DFT results

formula & symmetry & method & result \\
\hline
Ge1 Li2 Zn1 & Pmmn & r²SCAN & cell volume 117.8 Å³; number of atoms in the cell 8 \\
TaPt5 & Cmmm & HSE & volume of the conventional unit cell (Z = 2) 185.1 Å³ \\
Sr3Pd2Ge4 & C2/m & r²SCAN & unit cell volume (Z = 2) 443.1 Å³ \\
B2 BeCo & - & GGA-PBE & unit cell volume 17.61 Å³; number of formula units Z 1 \\
Ag3 Bi1 Cl6 & R-3 & r2SCAN+rVV10 & unit cell volume (hexagonal axes) 762.0 Å³; number of formula units Z 3; volume per atom 25.40 Å³ \\
Os1 Rh1 Sc2 & Fm-3m & r²SCAN & unit cell volume (Z = 4) 263.2 Å³ \\
Al1 B7 N6 P2 & Cm & PBE+D3(BJ) & unit cell volume 346.6 Å³; number of atoms in the cell 32 \\
As1 Be1 Li1 & P4/nmm & r²SCAN & cell volume V (Z = 2) 86.52 Å³ \\
Ca1 Mg1 O8 Te2 & P-3m1 & GGA-PBEsol & unit-cell volume (Z = 1) 184.4 Å³; volume per atom 15.37 Å³ \\
Ca2 F2 O2 & C2/m & r²SCAN & volume of the conventional unit cell 156.6 Å³; number of atoms in the cell 12 \\
Mn1 O4 W1 & P2/c & HSE & unit-cell volume 139.1 Å³; number of atoms in the cell 12 \\
Ga1 In3 S2 Te2 & Pm & rev-vdW-DF2 & volume of the unit cell 240.5 Å³; number of atoms in the cell 8 \\
C1 Hf1 N1 Ta1 & R3m & SevenNet-0 (machine-learned potential) & cell volume (hexagonal axes) 138.7 Å³; number of formula units Z 3 \\
Ge7 Si1 & P-43m & Tersoff (force field) & conventional cell volume 178.2 Å³; number of formula units Z 1 \\
LiIrPtGa4 & P4/mmm & r²SCAN & unit-cell volume (Z = 1) 107.5 Å³ \\
tetragonal PbTiO3 & P4mm & r²SCAN & unit cell volume (Z = 1) 66.22 Å³; volume per atom 13.24 Å³ \\